Computed values

Formula	Symmetry	Case	Functional	Remark	ω$_{max}$(Γ) [cm⁻¹]
rucklidgeite (PbBi2Te4)	R-3m	-	r2SCAN+rVV10	without LO-TO splitting	143
Al$_2$ZnSiN$_4$	I$\bar{4}$2m	constrained to the ZnAl$_2$GeN$_4$ lattice	PET-MAD-S 1.6 (machine-learned potential)	without LO-TO splitting	766
ordered Mg$_{0.8}$Cd$_{0.2}$Se	P3m1	-	r2SCAN+rVV10	without LO-TO splitting	334
GeS2	I41/amd	-	MACE-MPA-0 (machine-learned potential)	without LO-TO splitting	389
YVO$_8$Se$_2$	Aem2	-	r²SCAN	has imaginary modes; without LO-TO splitting	1021
C15 Co$_2$Nb	-	+1% (001) biaxial strain	MACE-MPA-0 (machine-learned potential)	without LO-TO splitting	306
CaFe4Al8	I4/mmm	-	r²SCAN	without LO-TO splitting	378
ordered KNa$_{0.5}$Li$_{0.5}$S$_{0.5}$Se$_{0.5}$	Pmm2	+1% (100) biaxial strain, out-of-plane dimension fixed	r²SCAN	without LO-TO splitting	297